Calculated properties

| Crystal | Symmetry | Functional | Result |
|---|---|---|---|
| monoclinic Cd2Rb3SbO6 | C2/m, no. 12 | r²SCAN shifted to the HSE06 gap | RI (λ = 589 nm, ⊥ ab plane) 1.88; refractive index n_b at 589 nm 1.95; refractive index n along [100] at λ = 589 nm 1.95 |
| orthorhombic PdSrO3 | Cmcm, no. 63 | r²SCAN shifted to the HSE06 gap | refractive index n along [100] at λ = 589 nm 3.02; refractive index n_b at 589 nm 2.66; n (E ∥ c, λ = 589 nm) 3.29 |
| triclinic AgMo3O16P3 | P-1, no. 2 | r²SCAN+U shifted to the HSE06 gap | index of refraction at 35° to the a-axis for a wavelength of 589 nm 1.96; n(589 nm) at 36° from c 2.05; refractive index n at 37° from [010] (λ = 589 nm) 2.16 |
| monoclinic PdAg2F8 | C2/m, no. 12 | r²SCAN shifted to the HSE06 gap | n(589 nm) at 46° from c 2.34; refractive index at 589 nm nearly normal to the ac plane 2.41; index of refraction at 39° to the a-axis for a wavelength of 589 nm 2.58 |
| LiLaTh2N4 | Cmcm | r²SCAN shifted to the HSE06 gap | refractive index n along [100] at λ = 589 nm 3.05; refractive index n_b at 589 nm 2.90; n (E ∥ c, λ = 589 nm) 2.71 |
| tetragonal SnMnF4 | I41md, no. 109 | r²SCAN+U shifted to the HSE06 gap | index of refraction at 589 nm for light polarized perpendicular to the c-axis 1.76; n (E ∥ c, λ = 589 nm) 1.77 |
| NaBeVS3 | Cmcm | r²SCAN shifted to the HSE06 gap | refractive index n along [100] at λ = 589 nm 3.62; refractive index n_b at 589 nm 2.48; n (E ∥ c, λ = 589 nm) 2.53 |
| BaNi4O8 | R-3m | r²SCAN+U shifted to the HSE06 gap | index of refraction at 589 nm for light polarized perpendicular to the c-axis 2.92; n (E ∥ c, λ = 589 nm) 2.29 |